First-principles data

Task: estimate the r2SCAN result for NbV2WMo5 in Cmc21.
Answer: cell volume (Z = 4) 552.2 Å³

Q: What does r2SCAN give for ZnP2S6 in C2/c?
A: The volume of the unit cell is 795.2 Å³ and the number of atoms in the cell is 36.

Task: estimate the PET-MAD-S 1.6 (machine-learned potential) result for Hf4Co7Ge6 in Im-3m.
Answer: unit cell volume (Z = 2) 470.8 Å³ and volume per atom 13.85 Å³

Q: What does PET-OMat-S (machine-learned potential) give for MnS (manganese sulfide) in Cmc21 (remark: doubtful)?
A: The volume of the conventional unit cell (Z = 4) is 180.7 Å³ and the volume per atom is 22.59 Å³.

Q: What does r2SCAN give for SrNi2In5 in Immm?
A: The cell volume is 353.4 Å³ and the number of atoms in the cell is 16.

Task: estimate the PBEsol result for La6Pt2Au in P-31m.
Answer: volume of the conventional unit cell 301.3 Å³, number of formula units Z 1 and volume per atom 33.47 Å³

Q: What does PBE give for Tm2Pt in Pnma?
A: The cell volume (12 atoms) is 288.8 Å³.

Q: What does r2SCAN+U+rVV10 give for CoPO4 (cobalt(III) phosphate) in Cc?
A: The cell volume (24 atoms) is 355.4 Å³.

Task: estimate the PET-OMat-S (machine-learned potential) result for ZnHg2SSe2 in Cmc21.
Answer: unit cell volume (24 atoms) 644.0 Å³

Q: What does r2SCAN give for Zr2RuN in P63/mmc?
A: The volume of the unit cell (8 atoms) is 121.3 Å³.

Task: estimate the SevenNet-l3i5 (machine-learned potential) result for InSc2N3 in I-4m2.
Answer: unit-cell volume (12 atoms) 181.0 Å³

Q: What does PBEsol give for Zr3Ti5Co2Ag6 in I4mm (remark: doubtful: it relaxed to a cell whose proportions differ from the given one's by over 8%)?
A: The unit-cell volume is 526.0 Å³, the number of formula units Z is 2 and the volume per atom is 16.44 Å³.

Task: estimate the WC result for SiC in P3m1.
Answer: cell volume V (Z = 5) 105.1 Å³

Q: What does r2SCAN give for Y3As2S in Immm?
A: The cell volume (12 atoms) is 282.2 Å³ and the volume per atom is 23.52 Å³.

Task: estimate the r2SCANh result for chalcopyrite CdGeP2 in I-42d.
Answer: conventional cell volume 357.1 Å³ and number of formula units Z 4

Q: What does r2SCAN give for Mg3ScN3 in R-3?
A: The volume of the conventional unit cell (hexagonal axes, Z = 6) is 511.6 Å³ and the volume per atom is 12.18 Å³.

Q: What does LAK give for Al2O3 in R-3?
A: The unit cell volume (hexagonal axes, Z = 6) is 269.8 Å³.

Q: What does HSE06 give for Na2Li2ZrS3O in Cm?
A: The cell volume V is 320.6 Å³ and the number of atoms in the cell is 18.

Task: estimate the r2SCAN result for CaSnSb2O8 in Cmmm.
Answer: volume of the conventional unit cell 299.5 Å³, number of formula units Z 2 and volume per atom 12.48 Å³

Q: What does SOGGA give for ordered Rb0.5K0.5Cl in Fm-3m?
A: The volume of the conventional unit cell is 443.6 Å³ and the number of atoms in the cell is 16.

Task: estimate the HSE06 result for GaIn3As2BiSb in Cm.
Answer: unit cell volume (16 atoms) 494.1 Å³

Task: estimate the PET-MAD-S 1.6 (machine-learned potential) result for BaAl2Po4 in I422.
Answer: unit cell volume 542.5 Å³ and number of formula units Z 2

Q: What does LDA give for tetrataenite (NiFe)?
A: The cell volume V (Z = 1) is 20.77 Å³.

Task: estimate the PBEsol result for HfAgSn in P-62m.
Answer: unit cell volume (9 atoms) 180.9 Å³

Task: estimate the r2SCAN result for Ga3Al5As8 in Cm.
Answer: unit cell volume 730.6 Å³ and number of formula units Z 2

Q: What does r2SCAN give for NiAgPd3Al in P-6m2?
A: The cell volume V is 87.76 Å³, the number of atoms in the cell is 6 and the volume per atom is 14.63 Å³.

Q: What does PET-OMat-S (machine-learned potential) give for Ti3NbCu2 in P4/mmm?
A: The cell volume V is 93.59 Å³ and the number of atoms in the cell is 6.

Q: What does PBEsol give for LuBi2O4Cl in P4/mmm?
A: The volume of the conventional unit cell is 128.4 Å³, the number of atoms in the cell is 8 and the volume per atom is 16.05 Å³.

Task: estimate the SCAN+rVV10 result for Sn5Se3Te2 in Immm.
Answer: volume of the conventional unit cell 576.1 Å³ and number of formula units Z 2

Q: What does r2SCAN+D3(BJ) give for MgAgPt3Si in R3m?
A: The unit cell volume (hexagonal axes, Z = 3) is 283.9 Å³ and the volume per atom is 15.77 Å³.

Task: estimate the PBE result for silicon-I.
Answer: volume of the conventional unit cell (8 atoms) 163.5 Å³

Task: estimate the rVV10 result for MoN2F4 in P-1.
Answer: unit cell volume (7 atoms) 112.7 Å³